Calculations on As3 Ca3 Ga1 [Pnma] with first-order quasi-harmonic phonons in HSE06 (with r2SCAN's k-mesh correction) yield a volume at 300 K with vibrations by HSE06 of 25.07 Å³ per atom and a share of the positive part of the expansion at 300 K that modes with a negative Grüneisen parameter cancel, by HSE06 of 0.00 %.

With first-order quasi-harmonic phonons in HSE06 (with r2SCAN's k-mesh correction), we obtain for Cd1 Mg4 S5 [I4/m] a volume at 300 K with vibrations by HSE06 of 18.46 Å³ per atom and a share of the positive part of the expansion at 300 K that modes with a negative Grüneisen parameter cancel, by HSE06 of 0.00 %.